Computed values

1. tetragonal Y2Ir5SnSi2 (P4/mbm, No. 127), Sn-119 Moessbauer spectrometry: r²SCAN δ(Sn) relative to CaSnO3 or SnO2 1.35 mm/s, ΔEQ(Sn) -0.25 mm/s, tin electric field gradient (Vzz) 3.00 ×10²¹ V/m², EFG asymmetry (Sn) 0.00
2. tetragonal Mg2TiSn (P4/mmm, No. 123), Sn-119 Moessbauer spectrometry: r²SCAN δ(Sn) relative to CaSnO3 or SnO2 1.70 mm/s, ΔEQ(Sn) -0.61 mm/s, tin electric field gradient (Vzz) 7.35 ×10²¹ V/m², EFG asymmetry (Sn) 0.18
3. monoclinic Tl3YSn2Se6 (C2/m, No. 12), Sn-119 Moessbauer spectrometry: r2SCAN+rVV10 δ(Sn) relative to CaSnO3 or SnO2 2.69 mm/s, ΔEQ(Sn) -0.02 mm/s, tin electric field gradient (Vzz) 0.199 ×10²¹ V/m², EFG asymmetry (Sn) 0.24
4. hexagonal Y3PtGa3Sn2 (P-62m, No. 189), Sn-119 Moessbauer spectrometry: r²SCAN δ(Sn) relative to CaSnO3 or SnO2 1.89 mm/s, ΔEQ(Sn) 1.57 mm/s, tin electric field gradient (Vzz) -18.9 ×10²¹ V/m², EFG asymmetry (Sn) 0.00
5. hexagonal Ti4SnC2S (P-6m2, No. 187), Sn-119 Moessbauer spectrometry: r²SCAN δ(Sn) relative to CaSnO3 or SnO2 2.05 mm/s, ΔEQ(Sn) 2.51 mm/s, tin electric field gradient (Vzz) -30.3 ×10²¹ V/m², EFG asymmetry (Sn) 0.00
6. tetragonal Ti3Ni12Sn (P4/mmm, No. 123), Sn-119 Moessbauer spectrometry: r²SCAN δ(Sn) relative to CaSnO3 or SnO2 1.39 mm/s, ΔEQ(Sn) -0.22 mm/s, tin electric field gradient (Vzz) 2.64 ×10²¹ V/m², EFG asymmetry (Sn) 0.00
7. ZnSnSi2O6 (C2/c), 119Sn Mössbauer spectrum: r²SCAN δ(Sn) relative to CaSnO3 or SnO2 3.21 mm/s, ΔEQ(Sn) 1.92 mm/s, tin electric field gradient (Vzz) -22.3 ×10²¹ V/m², EFG asymmetry (Sn) 0.46
8. Mo6AlSn (Pm-3), 119Sn Mössbauer spectrum: r²SCAN δ(Sn) relative to CaSnO3 or SnO2 1.30 mm/s, ΔEQ(Sn) 0.00 mm/s
9. tetragonal LaIr2Sn2 (I4/mmm, No. 139), Sn-119 Moessbauer spectrometry: r²SCAN δ(Sn) relative to CaSnO3 or SnO2 1.52 mm/s, ΔEQ(Sn) 0.40 mm/s, tin electric field gradient (Vzz) -4.79 ×10²¹ V/m², EFG asymmetry (Sn) 0.00
10. Sr4InSnN2 (Amm2), 119Sn Mössbauer spectrum: r2SCAN+rVV10 δ(Sn) relative to CaSnO3 or SnO2 2.24 mm/s, ΔEQ(Sn) -1.44 mm/s, tin electric field gradient (Vzz) 17.2 ×10²¹ V/m², EFG asymmetry (Sn) 0.17
11. SrSnO3 (P4/mbm), 119Sn Mössbauer spectrum: r²SCAN δ(Sn) relative to CaSnO3 or SnO2 0.01 mm/s, ΔEQ(Sn) -0.15 mm/s, tin electric field gradient (Vzz) 1.79 ×10²¹ V/m², EFG asymmetry (Sn) 0.00